Simulation summary

We ran r2SCAN on LaMoO4Br (space group #7) and found that its unit-cell volume (28 atoms) is 468.4 Å³ and its volume per atom is 16.73 Å³.
When Cd2Si2PSb3 (space group C2) is calculated with PBEsol, the cell volume (16 atoms) is 435.9 Å³.
When CdY2ScC (space group P4/mmm) is calculated with PET-MAD-S 1.6 (machine-learned potential), the cell volume is 109.3 Å³ and the number of atoms in the cell is 5.
We ran SevenNet-l3i5 (machine-learned potential) on MnGe4Se2Te3 (space group #107) and found that its unit cell volume (Z = 2) is 504.3 Å³.
We ran r2SCAN on Sr2Au3Ga4Si2 (space group #65) and found that its unit cell volume (22 atoms) is 461.6 Å³.
We ran r2SCAN on Ca2SiB2O7 (space group C2/c) and found that its volume of the conventional unit cell (48 atoms) is 484.3 Å³.
We ran PBEsol on LaRu2P2 (space group #139) and found that its cell volume V (10 atoms) is 170.8 Å³.
We ran PET-OMat-S (machine-learned potential) on ZrCoNiZn (space group #22) (remark: doubtful: it relaxed to a cell whose proportions differ from the given one's by over 8%) and found that its unit cell volume is 224.2 Å³, its number of formula units Z is 4 and its volume per atom is 14.01 Å³.